Calculated properties

| compound | space group | system | experiment | theory | remark | result |
|---|---|---|---|---|---|---|
| SbS2 | C2/m | - | - | HSE06 | - | high-frequency dielectric constant ε_∞ 11.0; optical index n 3.32; birefringence magnitude 0.827; R (below E_g) 0.288; electronic part of the polarisability (α_el) 12.8 Å³ per formula unit |
| BeWO4 (beryllium tungstate) | I4_1/amd, No. 141 | - | - | HSE06 | - | formation energy per atom -2.25 eV per atom |
| cubic gallium phosphide | - | Ga vacancy | - | r2SCAN | v_Ga can rearrange into a lower defect | (0/−) CTL above the VBM 0.36 eV; (−/2−) CTL above the VBM 0.61 eV; (2−/3−) CTL above the VBM 0.89 eV |
| Ir1 La2 O6 | P2_1/c, No. 14 | - | - | r2SCAN | - | formation energy per atom -2.48 eV per atom |
| anatase titanium dioxide | I4_1/amd, No. 141 | substitutional F impurity at the O site adjacent to an O vacancy | - | r2SCAN | - | E(d = 3.73 Å) − E(nearest pair) for q = +3 (lowest found) -0.05 eV; E(d = 3.78 Å) − E(nearest pair) for q = +3 (lowest found) -0.06 eV; E(d = 4.51 Å) − E(nearest pair) for q = +3 (lowest found) -0.07 eV |
| SrAg8Ga4 | I4/mmm | - | - | r2SCAN | - | g(E_F) 0.26 per eV per atom |
| α-PbO2-type magnesium fluoride | - | - | MgF2 (sellaite, P42/mnm): formation enthalpy = -1124.2 kJ/mol (298.15 K) | r2SCAN | - | formation energy per atom -3.83 eV per atom |
| Cd3 Mg3 S1 Se5 | P3m1, No. 156 | - | - | PBEsol | - | compression modulus 51 GPa |
| Cs2 La1 O4 Y1 | P2/m, No. 10 | - | - | SCAN+rVV10 | - | direction-averaged hole mass m_h (harmonic mean) 1.079 m_e; median photon energy hν for optical transitions 9.472 eV |
| Al1 La2 Rh2 | C2/c, No. 15 | - | - | r2SCAN | - | resistivity × MFP, worst axis 43.5 ×10⁻¹⁶ Ω m² |
| chalcopyrite MgSnAs2 | I-42d | - | - | r2SCAN | - | total magnetic moment per atom 0.00 Bohr magnetons per atom |
| Au3 La3 Sb4 | I-43d, No. 220 | gold 4f core state, reference: gold, in space group 225 | - | r2SCAN | - | binding energy with respect to the top of the valence band 84.68 eV; chemical shift of the core level 0.68 eV; initial-state contribution to the core-level shift 0.49 eV; screening contribution to the core-level shift 0.19 eV |
| Pm-3m BaZrO3(100) on Fd-3m Si(100) | - | - | - | r2SCAN+rVV10 with HSE06 band edges | - | ΔE_v (film relative to the substrate) -3.16 eV; ΔE_c (film relative to the substrate) 0.40 eV |
| O8 Sn3 Zn2 | P6_3mc, No. 186 | - | - | r2SCAN | - | CBM effective mass 0.25 m_e |
| Al2 C2 Ca1 | P-3m1, No. 164 | - | - | HSE06 + spin-orbit coupling | - | σ/τ (undoped, 900 K) 0.00097 ×10¹⁸ per Ω m s |
| Rb2S5 (rubidium pentasulfide) | P2_12_12_1, No. 19 | - | density = 2.618 g/cm³ (rhombic, 288 K) | r2SCAN+rVV10 | - | hull distance 0.0 meV atom⁻¹; atomization energy per atom 3.18 eV per atom; ρ 2.83 g/cm^3 |
| Al1 Ge3 La9 S21 | R3, No. 146 | - | - | r2SCAN | - | band gap E_g neglecting spin-orbit coupling (r2SCAN) 2.36 eV |
| ordered W0.8Mo0.2GeSi | P1, No. 1 | substitutional Al impurity at the Ge site (next to 2 Ge, 3 Si and 5 W), 1 in every 10 substituted | - | HSE06 | doubtful: it includes the strain energy of another functional's geometry | energy of substitution -0.66 eV |
| Au1 N2 Te1 | P-1, No. 2 | valence-band holes | - | HSE06 + spin-orbit coupling | - | S at carrier concentration 1e+18 cm⁻³ and T = 900 K 533 μV/K; S at carrier concentration 1e+19 cm⁻³ and T = 900 K 433 μV/K; S at carrier concentration 1e+20 cm⁻³ and T = 900 K 237 μV/K; S at carrier concentration 1e+21 cm⁻³ and T = 900 K 64 μV/K |
| Au1 I3 Rb1 | C2/m, No. 12 | - | - | revPBE+D3 | - | formation energy per atom -0.61 eV per atom |
| Ga4 Se7 Sn1 | Pc, No. 7 | - | - | r2SCAN+rVV10 shifted to the HSE06 gap | - | refractive index in the long-wavelength limit 2.64; high-frequency dielectric constant ε_∞ 6.95; refractive index at 589 nm 2.85; long-wavelength birefringence 0.067; Δn(589 nm) 0.099; absorption threshold for vertical transitions at α = 1 μm⁻¹ 2.79 eV |
| Cd1 I8 Li6 | Fm-3m, No. 225 | - | - | r2SCAN+rVV10 | - | EFG V_zz (Li) 0.00 ×10²¹ V/m²; EFG V_zz (Cd) 0.00 ×10²¹ V/m² |
| Ta5 W1 | P4/mmm, No. 123 | - | - | r2SCAN+SOC | - | calculated band gap 0.00 eV |
| C1 Si1 Y3 | Pm-3m, No. 221 | - | - | BEEF-vdW | - | softest optical mode frequency at q = 0 (negative if unstable) 122.9 cm⁻¹ |